{"compound": "PrNi2B2C", "space_group": "#139", "method": "r2SCAN", "E_hull [meV atom⁻¹]": 0.0, "electronic density of states at the Fermi level N(EF) [per eV per atom]": 0.35, "Sommerfeld parameter γ from the bare DOS at EF [mJ/(mol K²)]": 4.98, "crystallographic density Dx [g cm⁻³]": 7.08}